Simulation summary

[r2SCAN+rVV10] Sr₂PtGaGe₂ in P6̄m2: magnetization M = 0.00 μ_B/atom
[DFT (r2SCAN)] ScIr₃B₄ in P6₃/m: magnetization M = 0.00 μ_B/atom
[DFT (r2SCAN)] LiIr₄Pt₂Cu in P3m1: magnetization M = 0.00 μ_B/atom
[r2SCAN+rVV10] K₃TiS₄ in P4̄2₁c: magnetization M = 0.12 μ_B/atom
[DFT (r2SCAN)] SrMn₂As₂(112̄0) slab in P3̄m1, 7.9 Å film (remark: not the ground state): magnetization M = 1.48 μ_B/atom
[r2SCANh] Cd₄SiSe₆ in Cc: magnetization M = 0.00 μ_B/atom
[DFT (r2SCAN)] LaRh3Si2 in P6/mmm: magnetization M = 0.00 μ_B/atom
[r2SCAN+rVV10] Li₂MgI₄ in Pmn2₁: magnetization M = 0.00 μ_B/atom